{"compound": "ordered Ta0.25Nb0.75CoSi", "space_group": "P-43m, No. 215", "method": "M06-SX", "effective mass of electrons [m_0]": 1.11}
{"compound": "Cs3Cr2H9", "space_group": "P63/mmc", "method": "r²SCAN", "effective mass of electrons [m_0]": 5.80}